First-principles data

Within r2SCAN meta-GGA, Ba1 Br1 Pb1 (R3̄m) is found to have a unit cell volume (hexagonal axes) of 687.7 Å³ and a number of atoms in the cell of 18. Al2 Ga1 In5 S8 (C2) was studied in DFT (PBEsol), where its unit cell volume equals 726.9 Å³ and its number of formula units Z equals 2. Pt1 Si1 Ta1 (Pnma) was studied in DFT (PBE), where its unit cell volume equals 184.3 Å³ and its number of atoms in the cell equals 12. Within RPBE, L12 HfRh₃ is found to have a unit cell volume of 62.68 Å³ and a number of formula units Z of 1. Cu2Al2SeS3 (C2) was studied in HSE06 hybrid DFT, where its unit cell volume equals 311.0 Å³ and its number of atoms in the cell equals 16. N4 Sc4 Zr1 (I4/m) was studied in r2SCAN meta-GGA, where its unit cell volume (18 atoms) equals 232.8 Å³. Within HSE06 hybrid DFT, Ti6Ga2O (Fm-3m) is found to have a unit cell volume of 526.7 Å³ and a number of formula units Z of 4. Bi2 Mn6 Ni1 (P6̄2m) was studied in HSE06 hybrid DFT, where its unit cell volume equals 180.0 Å³ and its number of formula units Z equals 1. Within r2SCAN meta-GGA, As1 Nb1 Zr1 (P4/nmm) is found to have a unit cell volume (6 atoms) of 110.3 Å³. Within r2SCAN meta-GGA, Al3 Fe4 Ga1 (Pmmm) is found to have a unit cell volume of 102.2 Å³ and a number of formula units Z of 1. Within DFT (PBEsol), Ir1 Mn3 (I4/mmm) is found to have a unit cell volume (16 atoms) of 182.4 Å³ and a volume per atom of 11.40 Å³. Within HSE06+D3(BJ), PN2F5 (P1) is found to have a unit cell volume (Z = 1) of 137.7 Å³. Within vdW-DF-cx, hexagonal close-packed rhenium is found to have a unit cell volume of 29.24 Å³ and a number of atoms in the cell of 2. fluorite-type cobalt disilicide (Fm3̄m) was studied in DFT-LDA, where its unit cell volume (12 atoms) equals 147.5 Å³ and its volume per atom equals 12.29 Å³. Within MACE-MPA-0 (machine-learned potential), Pb2SO5 (C2/m) is found to have a unit cell volume (32 atoms) of 537.0 Å³. Cs4 Sb3 Tl1 (Pmm2) was studied in PET-MAD-S 1.6 (machine-learned potential), where its unit cell volume (8 atoms) equals 385.5 Å³. Cr1 Mo3 Ru2 (R3̄m) was studied in r2SCAN meta-GGA, where its unit cell volume (hexagonal axes, Z = 3) equals 263.0 Å³. Within r2SCAN meta-GGA, Al2 As2 Cs2 O7 (P3̄m1) is found to have a unit cell volume of 218.1 Å³ and a number of atoms in the cell of 13. Within r²SCAN+U, pyrochlore Lu₂Mn₂O₇ is found to have a unit cell volume (88 atoms) of 944.2 Å³ and a volume per atom of 10.73 Å³. Co3 Ni2 Ru3 (Immm) was studied in DFT (PBEsol), where its unit cell volume equals 183.3 Å³, its number of atoms in the cell equals 16 and its volume per atom equals 11.45 Å³. Sc2Ga2AlN5 (R3m) was studied in DFT (PBEsol), where its unit cell volume (hexagonal axes) equals 296.7 Å³, its number of formula units Z equals 3 and its volume per atom equals 9.889 Å³. B1 Re3 (Cmcm) was studied in r2SCAN meta-GGA, where its unit cell volume (16 atoms) equals 197.1 Å³. Within DFT (PBEsol), Ag1 La1 Si1 (Cmcm) is found to have a unit cell volume (Z = 4) of 272.8 Å³. Within HSE06+D3, O32 Se15 Si1 (Cm) is found to have a unit cell volume (Z = 2) of 1344 Å³. Within RPBE, Cd1 Ga1 In1 O4 (R3m) is found to have a unit cell volume (hexagonal axes) of 289.8 Å³ and a number of atoms in the cell of 21. Lu1 Sc1 Te3 (Cmc2₁) was studied in r²SCAN+D3(BJ), where its unit cell volume equals 637.2 Å³ and its number of formula units Z equals 4. Within DFT (PBEsol), Co1 Ta4 Zr1 (P4/mmm) is found to have a unit cell volume (Z = 1) of 101.9 Å³. Al1 S1 Si1 (R3̄m) was studied in optB88-vdW, where its unit cell volume (hexagonal axes) equals 398.2 Å³, its number of atoms in the cell equals 18 and its volume per atom equals 22.12 Å³. Within MS1, Hf1 Mo1 Ti1 Zn1 (F4̄3m) is found to have a unit cell volume of 267.4 Å³ and a number of atoms in the cell of 16. ZrSiC2 (P63mc) was studied in DFT (PBE), where its unit cell volume equals 108.0 Å³ and its number of formula units Z equals 2. Within DFT (PBEsol), Br1 Cl2 Cs3 (P3̄m1) is found to have a unit cell volume (6 atoms) of 212.1 Å³ and a volume per atom of 35.35 Å³. Ag1 Ba1 F4 (Cmcm) was studied in r2SCAN meta-GGA, where its unit cell volume equals 405.8 Å³, its number of formula units Z equals 4 and its volume per atom equals 16.91 Å³.